Computed values

HSE06 hybrid DFT gives Mg14GaSn (P-6m2, no. 187) a D(E) averaged from about 0.4 eV below to about 0.4 eV above E_F of 0.366 states/eV per atom.

r2SCAN meta-GGA gives SnGe11 (P1, no. 1) a D(E) averaged from about 0.4 eV below to about 0.4 eV above E_F of 0.029 states/eV per atom.

r2SCAN meta-GGA predicts that a neutral Fe vacancy (VFe) in Y2Fe2CSi2 (C2/m, no. 12) (28-atom supercell) has a D(E) averaged from about 0.4 eV below to about 0.4 eV above E_F of 0.486 states/eV per atom.

r2SCAN meta-GGA gives a neutral N vacancy (VN) (next to 6 Hf) in Hf6TiN7 (R-3, no. 148) (28-atom supercell) a D(E) averaged from about 0.4 eV below to about 0.4 eV above E_F of 0.344 states/eV per atom.

r2SCAN meta-GGA gives MoW3Ir2Cu2 (C222) a D(E) averaged from about 0.4 eV below to about 0.4 eV above E_F of 0.885 states/eV per atom, a maximum phonon frequency at Γ (simulation cell) of 228.4 1/cm and an enthalpy of mixing ΔH_mix from the I4/mmm end members W2IrCu and Mo2IrCu of -3.059 meV per atom.

DFT (PBEsol) gives a neutral In vacancy (next to 11 In and 1 Sr) in SrIn8 (I4/mmm) (27-atom cell) a D(E) averaged from about 0.4 eV below to about 0.4 eV above E_F of 0.450 states/eV per atom.

optB86b-vdW predicts that neutral antisite N on the Si sublattice (NSi) in CaRhSiN (P4/nmm, no. 129) (32-atom supercell) has a D(E) averaged from about 0.4 eV below to about 0.4 eV above E_F of 0.183 states/eV per atom.

HSEsol+SOC predicts that PtBiS (P213, no. 198) has a D(E) averaged from about 0.4 eV below to about 0.4 eV above E_F of 0.376 states/eV per atom.

r2SCAN meta-GGA predicts that Ba2Ru7O18 (P-1, no. 2) (remark: doubtful) has a D(E) averaged from about 0.4 eV below to about 0.4 eV above E_F of 0.339 states/eV per atom, a spin polarisation of the electronic states near the Fermi level of -14.96 % and a largest on-site spin moment of 1.286 Bohr magnetons.

SCAN predicts that Hf4TiSe8Te2 (P3m1) has a D(E) averaged from about 0.4 eV below to about 0.4 eV above E_F of 0.254 states/eV per atom.

rev-vdW-DF2 gives ordered Hf0.5Zr0.5Ni2 (P-3m1, no. 164) a D(E) averaged from about 0.4 eV below to about 0.4 eV above E_F of 0.998 states/eV per atom.

HSE06 hybrid DFT gives neutral antisite Pd on the Ni sublattice (PdNi) in PdNi3GeSi3 (R3, no. 146) (32-atom supercell) (remark: doubtful: the average over energy may be far from the value at the Fermi level itself, and can even change the other way) a D(E) averaged from about 0.4 eV below to about 0.4 eV above E_F of 0.276 states/eV per atom.

DFT-LDA predicts that RuWMoO8 (Cm, no. 8) (-0.75% biaxial strain parallel to (100)) has a D(E) averaged from about 0.4 eV below to about 0.4 eV above E_F of 0.246 states/eV per atom.

HSE06 hybrid DFT predicts that Y2Fe2In (Cmmm, no. 65) has a D(E) averaged from about 0.4 eV below to about 0.4 eV above E_F of 0.500 states/eV per atom.

r2SCAN+SOC predicts that a neutral Zr vacancy (VZr) (site 1 of 3) in Zr10Ga6C (P-31m, no. 162) (34-atom supercell) has a D(E) averaged from about 0.4 eV below to about 0.4 eV above E_F of 0.783 states/eV per atom.

DFT (PBEsol) gives P substituting for Ge (site 4 of 5) in Ge5Si3C6 (Cm) (1 in 15) a D(E) averaged from about 0.4 eV below to about 0.4 eV above E_F of 0.154 states/eV per atom.

AM05 predicts that TiNbMnRu (Cmm2, no. 35) has a D(E) averaged from about 0.4 eV below to about 0.4 eV above E_F of 0.412 states/eV per atom.

r2SCAN meta-GGA gives ordered W2.5Mo0.5Al (P-4m2, no. 115) a D(E) averaged from about 0.4 eV below to about 0.4 eV above E_F of 0.391 states/eV per atom, a G_VRH of 150.1 GPa, an isotropic Young's modulus in the Voigt–Reuss–Hill (VRH) scheme of 378.1 GPa, a C11 of 531.1 GPa, a C12 of 125.5 GPa and a C13 of 133.6 GPa.

optPBE-vdW predicts that GeCu3O4 (Pc, no. 7) has a D(E) averaged from about 0.4 eV below to about 0.4 eV above E_F of 0.511 states/eV per atom, a spin polarisation of the electronic states near the Fermi level of -28.92 % and a largest on-site spin moment of 0.314 Bohr magnetons.

WC predicts that YbCu2 (P63/mmc) (remark: doubtful: the average over energy may be far from the value at the Fermi level itself, and can even change the other way) has a D(E) averaged from about 0.4 eV below to about 0.4 eV above E_F of 2.970 states/eV per atom.

DFT (PBEsol) predicts that Pd6NiAu (P4/mmm) (spins alternating (110) planes) has a D(E) averaged from about 0.4 eV below to about 0.4 eV above E_F of 1.572 states/eV per atom, a largest on-site spin moment of 0.760 Bohr magnetons and a ΔE relative to the ferromagnetic (FM) start of 41.92 meV per Ni atom.

DFT (PBEsol) gives MoCr4 (I4/m, no. 87) (remark: doubtful: the average over energy may be far from the value at the Fermi level itself, and can even change the other way) a D(E) averaged from about 0.4 eV below to about 0.4 eV above E_F of 0.792 states/eV per atom.

optB88-vdW predicts that a neutral In interstitial in In5GaS8 (I-4) (28-atom cell) has a D(E) averaged from about 0.4 eV below to about 0.4 eV above E_F of 0.248 states/eV per atom.

DFT (PBEsol) gives substitutional Cd on the Cu site (CdCu) (site 1 of 2) in Cu3BiSe4 (Pmn21, no. 31) (substitution level 1/12) a D(E) averaged from about 0.4 eV below to about 0.4 eV above E_F of 0.586 states/eV per atom.

r2SCAN+SOC gives V10CuAu (C2/m, no. 12) (+1.5% shear deformation between [010] and [100]) a D(E) averaged from about 0.4 eV below to about 0.4 eV above E_F of 1.016 states/eV per atom.

r2SCAN meta-GGA predicts that UVC2 (Pnma) (+2.25% uniaxial strain along [001]) has a D(E) averaged from about 0.4 eV below to about 0.4 eV above E_F of 0.919 states/eV per atom, a strain energy E_s of 6.556 meV per atom and a tension-positive uniaxial stress of 8.048 GPa.

MS2 gives Sc4CNO2 (I4/mmm, no. 139) a D(E) averaged from about 0.4 eV below to about 0.4 eV above E_F of 0.193 states/eV per atom.

LDA+SOC gives Ti3Se (Pm-3n) a D(E) averaged from about 0.4 eV below to about 0.4 eV above E_F of 1.349 states/eV per atom.

LAK gives GaSb6P2As5 (R3m, no. 160) a D(E) averaged from about 0.4 eV below to about 0.4 eV above E_F of 0.196 states/eV per atom.

r2SCAN meta-GGA predicts that S substituting for O (site 3 of 4) in V2TiMoO8 (Cmm2) (1 in 16) has a D(E) averaged from about 0.4 eV below to about 0.4 eV above E_F of 0.322 states/eV per atom and a largest on-site spin moment of 1.507 Bohr magnetons.

rVV10 gives Pt3NbSe2Te6 (P3m1) a D(E) averaged from about 0.4 eV below to about 0.4 eV above E_F of 0.630 states/eV per atom.

DFT (PBEsol) gives substitutional Nb on the Ti site (NbTi) in delta′-dititanium nitride (substitution level 1/20) a D(E) averaged from about 0.4 eV below to about 0.4 eV above E_F of 0.476 states/eV per atom.